| compound | space group | method | remark | net magnetisation per formula unit [μB] |
|---|---|---|---|---|
| rhombohedral Y2CoTi2N5 | R-3m, no. 166 | r2SCAN meta-GGA | the magnetic order is undecided | 2.02 |
| rhombohedral Co2Ni2Cu | R3m, no. 160 | vdW-DF2 | - | 4.07 |
| orthorhombic cobaltous chromate | Cmcm, no. 63 | r2SCAN+U | - | 0.00 |
| orthorhombic Pt3Ni5 | Cmmm, no. 65 | DFT (PBEsol) | - | 4.15 |
| orthorhombic hafnium carbodiimide | Fddd, no. 70 | DFT (PBEsol) | - | 0.00 |
| Ta24W7Bi | Fmmm | r2SCAN meta-GGA | - | 0.00 |
| monoclinic gold monosulfide | C2/m, no. 12 | r2SCAN+rVV10 | - | 0.00 |
| MnW2B4 | Immm | BEEF-vdW | other calculations of this phase find no net moment | 1.86 |
| cubic perovskite strontium ferrate(IV) | - | r2SCAN meta-GGA | - | 3.89 |
| rhombohedral CoFeS2 | R3m, no. 160 | r2SCAN meta-GGA | - | 0.00 |
| cubic HoPtSb | F-43m, no. 216 | DFT (PBE) | 4f moments left out | 0.00 |
| monoclinic Sr2EuMgSi2O8 | P21/c, no. 14 | r2SCAN meta-GGA | the magnetic order is undecided | 7.0 |
| monoclinic Rb2NaCu2Cl6 | C2/m, no. 12 | r2SCAN+rVV10 | - | 1.00 |
| rhombohedral PbBi3Sb6 | R3m, no. 160 | r2SCAN+rVV10 | - | 0.00 |
| Cu3Au-type La3In | - | DFT (PBE) | - | 0.00 |
| Fe4CoPt5 | P4/mmm | DFT (PBEsol) | another spin order may be lower | 15.12 |
| SrCa4O5 | R-3m | HSE06 hybrid DFT | - | 0.00 |
| SrRu2Si2 | Fddd | r2SCAN meta-GGA | - | 0.00 |
| cubic samarium(III) nitride | Fm-3m, no. 225 | DFT (PBEsol) | other calculations of this phase find no net moment | 5.0 |
| rhombohedral HfAl4C4 | R-3m, no. 166 | r2SCAN meta-GGA | - | 0.00 |
| monoclinic Hg3SeS2 | Cc, no. 9 | r2SCAN+rVV10 | - | 0.00 |
| monoclinic MoON | Pc, no. 7 | r2SCAN meta-GGA | - | 0.00 |
| hexagonal KZnSb | P63/mmc, no. 194 | r2SCAN meta-GGA | - | 0.00 |
| CaSb2Co2O7 | C2 | r2SCAN meta-GGA | - | 0.00 |
| monoclinic Sr2CuNiCoFeN4 | P2, no. 3 | r2SCAN meta-GGA | - | 0.00 |
| Cr3Ir | Pm-3n | DFT (PBEsol) | - | 0.00 |
| rhombohedral Mn2Te3 | R-3, no. 148 | LDA (VWN) | - | 0.00 |
| orthorhombic BaPd3Pb2 | Pmmn, no. 59 | r2SCAN meta-GGA | - | 0.00 |
| rhombohedral Cu2TcBr6 | R-3, no. 148 | r2SCAN meta-GGA | - | 0.00 |
| trigonal Hf3Zr5N8 | P-3m1, no. 164 | r2SCAN meta-GGA | - | 0.00 |
| tetragonal Fe3IrPd2 | P4/mmm, no. 123 | r2SCAN meta-GGA | - | 0.00 |
| orthorhombic MgMn2O3 | Immm, no. 71 | vdW-DF-cx | not the ground state | 9.72 |